Computed values

Formula	Space group	Functional	Scattering efficiency of the strongest Raman line above 50 cm⁻¹ in HSE06 [10⁻⁹ per cm and steradian]	Scattering efficiency of all the Raman lines above 50 cm⁻¹, longitudinal ones aside, in HSE06 [10⁻⁹ per cm and steradian]	Share of the strongest Raman line in the spectrum's area, in HSE06 [%]	Highest vibration at Γ, without the longitudinal shift, in HSE06 [cm⁻¹]
Be2GeSiN4	Pmn21	HSE06 hybrid DFT	60.7	327.1	19	964